Computed values

* Rb2KNpCl6 (space group P21/c): r²SCAN+rVV10 Js 0.14 T
* tetragonal TiPt5As (titanium platinum arsenide) (space group P4/mmm, #123): DFT-r2SCAN mean Bader charge on titanium atoms 1.72 e, mean Bader charge on platinum atoms -0.41 e, mean Bader charge on arsenic atoms 0.34 e